DFT results

| crystal | symmetry | system | theory | remark | result |
|---|---|---|---|---|---|
| YWN3 | Cmcm | neutral W vacancy, 30-atom cell | HSE06 hybrid DFT | doubtful | computed widest gap near the Fermi level 0.656 eV |
| Hf2N2S | Immm | - | r2SCAN meta-GGA | - | hole mass (along b) 0.37 m_e; hole mass (along a) 0.41 m_e; hole mass (along c) 8.0 m_e |
| gallium mononitride | P63mc | Zr_i diffusion, wurtzite, 4+ charge state | HSE06 hybrid DFT | In r2SCAN a form with the displaced host atom further from the guest, or the host further rearranged, lies up to 0.2 eV below the lowest compact form | migration barrier (within the (0 0 1) plane) 1.50 eV |
| orthorhombic magnesium silicon nitride | Pna21 | Mg vacancy | r2SCAN with HSE06 band edges | further charges may be stable | emission width at 300 K (electron capture at charge -1) 0.63 eV |
| cubic trizinc dinitride | - | P interstitial defect | r2SCAN meta-GGA | - | change of the cell's net moment with one P atom added 1.06 μB |
| Sc4Pd2ZnGa | R-3m | - | r2SCAN meta-GGA | - | elastic constant (C11) 163 GPa; elastic constant (C12) 76.1 GPa; elastic constant (C13) 66.8 GPa; elastic constant (C33) 170 GPa; elastic constant (C44) 35.6 GPa; elastic constant (C14) -12.8 GPa |
| Cs2PtC2O6 | C2/m | - | r2SCAN meta-GGA | - | computed least direct gap with spin-orbit coupling 1.75 eV |
| ZnRu2P | Cmcm | - | r2SCAN meta-GGA | - | reflectance (450 nm) 44 %; reflectance (550 nm) 45 %; reflectance (633 nm) 47 %; reflectance (650 nm) 47 % |
| Al3CuTi12 | P4/mmm | - | r2SCAN meta-GGA | - | states at the Fermi level 0.88 per eV per atom |
| (NH3OH)2SiF6·2H2O | C2/c | - | r2SCAN+rVV10 | - | mean electron mass 1.10 m_e |
| laurite (ruthenium(IV) sulfide) | - | F dopant on a S site | HSE06 hybrid DFT | - | transition level above valence band (+1/0) 1.03 eV; transition level below conduction band (+1/0) 0.71 eV |
| In5MnBr8 | R3m | - | r2SCAN+U+rVV10 | - | band centre from the valence band top (filled shells, Br 4p) -2.84 eV |
| Al2Ag2Te3Se | C2 | - | r2SCAN+rVV10 | - | mean on site force constant (Ag) 50 N/m; mean on site force constant (Al) 143 N/m; mean on site force constant (Te) 124 N/m; mean on site force constant (Se) 127 N/m |
| HgCuAgGeS4 | I-4 | Ag vacancy | r2SCAN with HSE06 band edges | - | transition level above valence band (0/-1) 0.04 eV; transition level below conduction band (0/-1) 0.99 eV |
| Lu3ScO6 | R-3 | O vacancy, site 18f at 0.03 0.21 0.4 | HSE06 hybrid DFT | - | transition level above valence band (+2/+1) 2.97 eV; transition level below conduction band (+2/+1) 2.98 eV; transition level above valence band (+1/0) 3.98 eV; transition level below conduction band (+1/0) 1.97 eV; transition level above valence band (0/-1) 5.78 eV; transition level below conduction band (0/-1) 0.17 eV |
| pyrite-type platinum dinitride | - | Cl dopant on a Pt site, 1 in every 8 substituted | N12 | - | substitution energy 5.42 eV |
| Pt2EuSi2 | P4/nmm | neutral Pt vacancy, 2a site (0.75, 0.25, 0), Pt-rich conditions | r2SCAN meta-GGA | - | unrelaxed formation energy 2.07 eV; change of net moment 0.0 μB |
| K2CdSbS4H | P-1 | - | HSE06 hybrid DFT | - | electronic permittivity 4.09; refractive index 2.02; birefringence 0.213; reflectance below the gap 0.114; electronic polarisability 27.8 Å³ per formula unit |
| Sn3InBa2 | Cm | - | PET-OMat-S (machine-learned potential) | - | energy of formation -0.55 eV/atom |
| Ag3CoY4 | P4/mmm | - | r2SCAN meta-GGA | - | width of hyperbolic range 0.00 eV; mean interband ε2 from 800 to 2500 nm 26 |
| Fe2HfB2 | I4/mmm | (001)-plane biaxial strain: +1.5% | PBEsol+DMFT | - | computed band gap 0.00 eV |
| Cu3ZrSi2 | C2/m | - | r2SCAN meta-GGA | - | unscreened plasma energy of free electrons 3.98 eV; least unscreened plasma energy over polarisations 3.73 eV; lowest plasmon 17.63 eV; sunlight absorbed by an opaque piece 45 %; daylight through a 10 nm film 23 %; width of hyperbolic range 0.00 eV |
| Rh4FeCoS8 | F-43m | - | r2SCAN meta-GGA | - | computed band gap 0.21 eV |
| K4H3F | I4/mmm | at 1.5 GPa | PET-MAD-S 1.6 (machine-learned potential) | - | volume 19.7 Å³/atom |